DFT results

With r2SCAN+DMFT at 600 K with a fixed double counting, we obtain for Th4FeCoC4H2 (space group Pmmm) (double counting: fixed, bands: r2scan, kelvin: 600) a proportion of states on the magnetic ions at the poorer edge of the DMFT band gap, defined as 0 if the gap is absent or set by a broad band of 0.00 %.
Calculations on RuNbO4 (space group #109) with r²SCAN yield a shear modulus μ of 100 GPa, a Young's modulus of elasticity of 265 GPa, a Poisson's ratio ν of 0.32, a theoretical density of 6.39 g/cm^3, a bulk modulus of elasticity of 248 GPa and a universal elastic anisotropy (AU) of 2.2.